Crystal & Symmetry & Method & Remark & Result \\
\hline
AuCu3-type YPt3 & - & LAK & - & unit cell volume (4 atoms) 72.28 Å³ \\
Cs2MnVI6 (cesium manganese vanadium iodide) & No. 225 & r2SCAN+U & - & unit cell volume 1586 Å³; number of atoms in the cell 40 \\
Co2AlNi & Pmmm & DFT-PBE & - & unit cell volume (4 atoms) 45.64 Å³ \\
iridarsenite (IrAs2) & - & DFT-r2SCAN & - & unit cell volume 211.7 Å³; number of formula units Z 4 \\
Na4Nb2S11 (sodium niobium sulfide) & No. 5 & DFT-r2SCAN & - & unit cell volume 922.1 Å³; number of atoms in the cell 34 \\
SnGeSi6O16 & No. 5 & DFT-PBEsol & - & unit cell volume 725.6 Å³; number of formula units Z 2; volume per atom 15.12 Å³ \\
Ba2Ca4HfO8 (barium calcium hafnium oxide) & No. 139 & revPBE0+SOC & - & unit cell volume 517.3 Å³; number of atoms in the cell 30; volume per atom 17.24 Å³ \\
BiTaC2 & R3m & MACE-MPA-0+D3(BJ) (machine-learned potential) & doubtful: it relaxed to a cell whose proportions differ from the given one's by over 8% & unit cell volume (hexagonal axes, 12 atoms) 205.4 Å³; volume per atom 17.12 Å³ \\